Calculated properties

Within WC, Al₅GaNP₃As₂ (Pm) (remark: doubtful: it includes the strain energy of another functional's geometry) is found to have an energy relative to the composition-weighted average of Ga₆NP₃As₂ and Al₆NP₃As₂ in their Pm forms of 15.83 meV per atom.